S3Se3Sn2Zr in Cm was studied in r2SCAN+D3(BJ), where its ρ_calc equals 4.948 g/cm^3, its ⟨d_NN⟩ equals 2.612 angstrom, its unit-cell parameter a equals 13.86 angstrom, its cell parameter along the b axis equals 3.734 angstrom, its c-axis lattice parameter equals 8.897 angstrom and its conventional unit cell angle β equals 105.4 deg.